First-principles data

face-centered cubic Rh was studied in DFT-LDA, where its unit cell volume equals 53.22 Å³ and its number of atoms in the cell equals 4.

Within HSE06+D3, Cu2Se3 in Fdd2 is found to have a cell volume (40 atoms) of 775.6 Å³.

L21 AlPd2Hf was studied in DFT-LDA, where its unit cell volume (16 atoms) equals 250.0 Å³ and its volume per atom equals 15.62 Å³.

monoclinic MoNBr in No. 12 was studied in r2SCAN meta-GGA, where its volume of the unit cell (Z = 4) equals 209.9 Å³ and its volume per atom equals 17.49 Å³.

orthorhombic K4Sr3BiC4O12SeF3 in No. 25 was studied in rev-vdW-DF2, where its cell volume (Z = 1) equals 479.9 Å³.

Within DFT (PBEsol), tetragonal TiPbS3 in No. 99 is found to have a cell volume V (5 atoms) of 114.5 Å³ and a volume per atom of 22.91 Å³.

Within PET-OMat-S (machine-learned potential), orthorhombic AlMo in No. 65 is found to have a unit-cell volume (4 atoms) of 61.27 Å³ and a volume per atom of 15.32 Å³.

Ba4Nb2O9 in P63/m was studied in SevenNet-l3i5+D3(BJ) (machine-learned potential), where its cell volume (30 atoms) equals 539.3 Å³.

Within r²SCAN+rVV10, triclinic C16H15NO in No. 1 is found to have a unit cell volume of 590.0 Å³ and a number of formula units Z of 2.

Within r²SCAN+rVV10, tetragonal Sn3ZnPt3Mg2 in No. 119 is found to have a unit cell volume (Z = 2) of 362.2 Å³.

Within r2SCAN meta-GGA, rhombohedral AlCo4MnSc2 in No. 166 is found to have a volume of the conventional unit cell (hexagonal axes) of 322.1 Å³ and a number of formula units Z of 3.

Within HSE06 hybrid DFT, monoclinic Zr6C2N3O in No. 12 is found to have a conventional cell volume (24 atoms) of 294.0 Å³.